First-principles data

C15 TaV₂, ε_biax = +2% in the (001) plane; DFT-PBE; mean density of states in a window of roughly ±0.2 eV centred on EF: 1.236 states/eV per atom
hafnium zirconium tungsten nitride HfZrWN₃ (Imm2), (0 1 0) face, slab thickness = 4.5 Å; DFT-PBE; vacuum work function: 2.83 eV
Li4Ni3F12 (P-1); r2SCAN+U; crystallographic density Dx: 3.88 g cm⁻³; E_compound − E_competing phases: 21 meV/atom
HfO₂S₂Zr (P4mm); r2SCAN+rVV10; ΔHf: -2.83 eV per atom
Cs2PbCl6 (Fm-3m), +1.2% biaxial strain in the (001) plane; DFT-HSE06; calculated bandgap energy: 2.55 eV
GeIMn (P3̄m1); r2SCAN+rVV10; calculated bandgap energy: 0.00 eV
C₂N₂NiZn (R3m); DFT-r2SCAN; crystallographic density Dx: 4.24 g cm⁻³; E_compound − E_competing phases: 406 meV/atom; energy of cohesion: 4.86 eV per atom; DOS(EF): 0.15 per eV per atom
potassium aluminium tetrafluoride (KAlF₄) (R3̄m), without spin polarization; DFT-r2SCAN; ΔHf: -3.55 eV per atom